Computed values

Task: estimate the r²SCAN result for LaCr2C2 in I4/mmm.
Answer: La 5d electron count per atom (filled states) 2.0, La 4f electron count per atom (filled states) 0.2, occupied La 4f band center relative to the Fermi level -1.96 eV, Cr 3d electron count per atom (filled states) 5.0, occupied Cr 3d band center relative to the Fermi level -2.74 eV and C 2p electron count per atom (filled states) 3.3

Task: estimate the PBEsol result for an iridium atom occupying a silicon lattice site in Co$_{3}$Si in P6$_{3}$/mmc (1 out of 6).
Answer: energy of substitution 1.68 eV

Q: What does r²SCAN give for CaCoOS in P6$_{3}$mc?
A: The Weiss constant θ is -246 K.

Task: estimate the r²SCAN result for ScMg$_{5}$In$_{6}$ in Immm.
Answer: ΔE$_{f}$ -0.22 eV atom⁻¹

Q: What does HSE06 give for a carbon atom occupying an arsenic lattice site in SrCa$_{8}$As$_{6}$ in R$\bar{3}$?
A: The charge-state transition level (+/0) referenced to the VBM is 0.31 eV, the charge-state transition level (+/0) under the CBM is 1.74 eV, the charge-state transition level (0/−) referenced to the VBM is 1.01 eV and the charge-state transition level (0/−) under the CBM is 1.03 eV.

Q: What does r²SCAN give for ScZr$_{2}$Rh$_{9}$ in P4/mmm?
A: The absorptive part of the interband relative permittivity at 3 eV is 19 and the absorptive part of the interband relative permittivity at 5 eV is 10.

Q: What does r²SCAN give for PrRh4B4 in P4_2/nmc, #137?
A: The ħω_p (intraband, unscreened) is 3.57 eV, the minimum unscreened plasma energy over polarizations is 2.65 eV, the fraction of incident sunlight absorbed by an opaque specimen is 43 %, the visible transmittance T$_{vis}$ at a film thickness of 10 nm is 24 % and the interband ε$_{2}$ averaged over 800–2500 nm is 34.

Q: What does r²SCAN+rVV10 give for CsCeFeSe3 in Cmcm?
A: The ΔE$_{f}$ is -1.46 eV atom⁻¹.

Task: estimate the r²SCAN+rVV10 result for Rb$_{2}$P$_{2}$S$_{6}$ in Immm.
Answer: m$_{e}$* (DOS) 2.0 m_e, effective conduction band density of states (300 K) 7e+19 cm^-3, ΔE to next CB 0.68 eV, hole effective mass 1.2 m_e, effective hole mass for density of states calculations 3.3 m_e and effective density of states at the valence band edge at 300 K 1.5e+20 cm^-3

Task: estimate the r²SCAN and r²SCAN+rVV10 result for MgAl$_{2}$TeSe$_{3}$ in P1 (remark: signs depend on the cell's orientation).
Answer: Pockels coefficient r$_{43}$ 0.16 pm/V, Pockels coefficient r$_{62}$ -0.12 pm/V, Pockels coefficient r$_{12}$ 0.10 pm/V, Pockels coefficient r$_{21}$ 0.05 pm/V, Pockels coefficient r$_{22}$ -0.02 pm/V and Pockels coefficient r$_{61}$ 0.02 pm/V

Q: What does r²SCAN give for the (12-30) surface of Ba3Ir(CN)3 in P63/m?
A: The E$_{surf}$ is 0.53 J/m2.

Task: estimate the r²SCAN result for BaNiSi in P2$_{1}$3.
Answer: average QTAIM atomic volume of Ba 26.2 Å^3, average QTAIM atomic volume of Ni 18.9 Å^3 and average QTAIM atomic volume of Si 22.6 Å^3

Task: estimate the r²SCAN result for Ba$_{3}$AuAl$_{4}$ in Pmmn.
Answer: DOS at E$_{F}$ with SOC 0.39 per eV per atom

Task: estimate the r²SCAN result for the (101) VW$_{4}$Ge$_{2}$Si surface in I4/mcm.
Answer: E$_{surf}$ 2.14 J/m2

Q: What does HSE06 give for MgHgS$_{2}$ in R$\bar{3}$m?
A: The atomic volume is 24.4 Å³ per atom.

Q: What does r²SCAN give for Y$_{2}$Co$_{2}$In in Immm?
A: The distance between nearest cobalt atoms is 2.20 angstrom, the first-neighbor distance r(Co–In) is 2.77 angstrom and the first-neighbor distance r(Y–Co) is 2.96 angstrom.